First-principles data

Within r²SCAN+rVV10 with HSE06 band edges, F_As in InAs (remark: further charges may be stable) is found to have a (+2/0) thermodynamic transition level above the valence band edge of 0.30 eV and a (+2/0) thermodynamic transition level below the conduction band edge of 0.13 eV. Within DFT-PBEsol, trigonal Zn2LaBaSi2 (space group P-3m1) (-1% (0001) biaxial strain) is found to have an average volume per atom of 23.4 A^3/atom. monoclinic V3CsO8 (space group P2_1/m) was studied in DFT-r2SCAN, where its Bader partial charge averaged over Cs sites equals 0.93 e, its Bader partial charge averaged over V sites equals 2.29 e and its Bader partial charge averaged over O sites equals -0.98 e. triclinic Tl3SbS4 (space group P-1) was studied in r²SCAN+rVV10, where its heat of formation equals -0.39 eV/atom. Within DFT-r2SCAN, the orthorhombic Ga3Ru2Ca (110) surface (space group Cmcm) (d_slab = 6.0 Å) is found to have an E_vac − E_F of 3.84 eV. InP (space group P4/nmm) was studied in DFT (LDA), where its lowest q = 0 optical phonon frequency ν_opt (minus sign if imaginary) equals 70.44 cm-1. Within r²SCAN+rVV10, orthorhombic AgGdBaSe3 (space group Cmcm) is found to have an energy offset ΔE to the next same-spin valence band of 0.00 eV. Within HSE03, tetragonal ZnRu2V (space group P4/mmm) (-1.5% axial strain along [110] at fixed cross-section) is found to have a lowest q = 0 optical phonon frequency ν_opt (minus sign if imaginary) of 97.32 cm-1.